DFT results

GGA-PBEsol run on Au3AsSe4 (P-43m) finished: density of states within about 0.2 eV of the Fermi level = 0.571 states/eV per atom
HSE run on AlPd4 (001) (P213), 6.6 Å film finished: density of states within about 0.2 eV of the Fermi level = 0.295 states/eV per atom
AM05 run on SrCaPd2Zn (Imm2) finished: density of states within about 0.2 eV of the Fermi level = 0.405 states/eV per atom
GGA-PBEsol run on GaCuHf2 (Fm-3m) finished: density of states within about 0.2 eV of the Fermi level = 0.316 states/eV per atom, Drude plasma energy (mean over directions) = 2.315 eV, resistivity times mean free path, ρλ (mean over directions) = 34.45 10⁻¹⁶ Ω m²
DFT-LDA run on InAlAsSb (P21/m), on the lattice of InAlPSb finished: density of states within about 0.2 eV of the Fermi level = 0.357 states/eV per atom
vdW-DF-cx run on Ru5GeSi4 (P4/mmm) finished: density of states within about 0.2 eV of the Fermi level = 0.105 states/eV per atom
GGA-PBEsol run on ScLi4Sn (F-43m) finished: density of states within about 0.2 eV of the Fermi level = 0.842 states/eV per atom
GGA-PBEsol run on Ni2Rh5 (I4/mmm), at 4 GPa finished: density of states within about 0.2 eV of the Fermi level = 1.544 states/eV per atom, spin polarisation near the Fermi level = -6.65 %, largest spin moment on one atom = 0.186 μB
GGA-PBEsol run on CuSiP2 (I-42d) finished: density of states within about 0.2 eV of the Fermi level = 0.535 states/eV per atom
HSE12s run on In2AgBaGe (Imm2), on the lattice of BaMgIn2Ge finished: density of states within about 0.2 eV of the Fermi level = 0.266 states/eV per atom
BLYP run on AlB2-type TaB2 finished: density of states within about 0.2 eV of the Fermi level = 0.366 states/eV per atom, mean Fermi velocity = 8.237 10⁵ m/s
r²SCAN run on β-Mo2N, +2.4% uniaxial strain along [110], other dimensions held finished: density of states within about 0.2 eV of the Fermi level = 0.679 states/eV per atom, energy relative to the unstrained cell = 10.98 meV/atom, uniaxial stress, positive in tension = 12.05 GPa
r²SCAN run on LaTiSc2O6 (R3) finished: density of states within about 0.2 eV of the Fermi level = 0.599 states/eV per atom, spin polarisation near the Fermi level = 100 %, largest spin moment on one atom = 0.784 μB
HSEsol run on SrSbAs (P3m1) finished: density of states within about 0.2 eV of the Fermi level = 0.203 states/eV per atom
HSE run on Ga2Nb2Ti, (100) film, about 14 Å thick (on the ordered crystal's own axes), with Ge for the outermost Ga finished: density of states within about 0.2 eV of the Fermi level = 0.427 states/eV per atom, spin polarisation near the Fermi level = -1.14 %, largest spin moment on one atom = 0.785 μB
AM05 run on CoRuVSi3 (R3m), +2% biaxial strain in the (0001) plane, other dimensions held finished: density of states within about 0.2 eV of the Fermi level = 0.769 states/eV per atom
r²SCAN run on NaCl-type CrC, +0.8% biaxial strain in the (110) plane finished: density of states within about 0.2 eV of the Fermi level = 0.469 states/eV per atom, mean Fermi velocity = 2.653 10⁵ m/s, spin polarisation near the Fermi level = 73.50 %, largest spin moment on one atom = 2.035 μB, energy relative to the unstrained cell = 1.167 meV/atom, mean in-plane stress, positive in tension = 2.833 GPa
AM05 run on CrNb3C4 (Pm-3m), +1% biaxial strain in the (001) plane finished: density of states within about 0.2 eV of the Fermi level = 0.366 states/eV per atom, spin polarisation near the Fermi level = 2.61 %, largest spin moment on one atom = 2.069 μB, energy relative to the unstrained cell = 4.842 meV/atom, mean in-plane stress, positive in tension = 7.263 GPa
r²SCAN run on NbTa2P3, (10-10) film, about 10 Å thick ({11-20} on the underlying hexagonal axes), with Ti for the outermost Ta finished: density of states within about 0.2 eV of the Fermi level = 0.619 states/eV per atom
GGA-PBEsol run on Cu3Pd (Pmm2) finished: density of states within about 0.2 eV of the Fermi level = 0.328 states/eV per atom, mean Fermi velocity = 6.987 10⁵ m/s, Drude plasma energy (mean over directions) = 6.479 eV, resistivity times mean free path, ρλ (mean over directions) = 9.121 10⁻¹⁶ Ω m²
GAM run on Ba2YZrO6 (C2/m), +1.2% biaxial strain in the (001) plane finished: density of states within about 0.2 eV of the Fermi level = 0.995 states/eV per atom, energy relative to the unstrained cell = 2.287 meV/atom, mean in-plane stress, positive in tension = 2.183 GPa
r2SCAN+SOC run on kotulskite (PdTe) (P63/mmc), -0.75% uniaxial strain along [0001] finished: density of states within about 0.2 eV of the Fermi level = 0.529 states/eV per atom, energy relative to the unstrained cell = 0.379 meV/atom, uniaxial stress, positive in tension = -0.752 GPa
HSE run on CuAg2 (110) (Fmmm), 7.6 Å film finished: density of states within about 0.2 eV of the Fermi level = 0.257 states/eV per atom
HSE run on PdFeSb4 (010) (P21/c), 9.5 Å film (remark: doubtful: the cells may differ in a second way, such as a distortion that only some of them made, so their differences needn't come from the stated change) finished: density of states within about 0.2 eV of the Fermi level = 0.338 states/eV per atom
r2SCAN+SOC run on InAu3 (Pmmn) finished: density of states within about 0.2 eV of the Fermi level = 0.295 states/eV per atom
optPBE-vdW run on Pt3ZrGe4 (Pm) finished: density of states within about 0.2 eV of the Fermi level = 0.547 states/eV per atom
GGA-PBEsol run on SnZrHf (001) (P4/nmm), 7.9 Å film finished: density of states within about 0.2 eV of the Fermi level = 0.698 states/eV per atom
WC run on Au2Y2Te (P-6m2) finished: density of states within about 0.2 eV of the Fermi level = 0.972 states/eV per atom
GGA-PBEsol run on RhAgNiAl5 (P3m1) finished: density of states within about 0.2 eV of the Fermi level = 0.234 states/eV per atom
WC run on Au4PdY (R3m) finished: density of states within about 0.2 eV of the Fermi level = 0.485 states/eV per atom
optB88-vdW run on Al2Ti5C3 (R-3m), -2% biaxial strain in the (11-20) plane finished: density of states within about 0.2 eV of the Fermi level = 0.333 states/eV per atom
HSE run on Al6CuPtRu (P4mm) finished: density of states within about 0.2 eV of the Fermi level = 0.284 states/eV per atom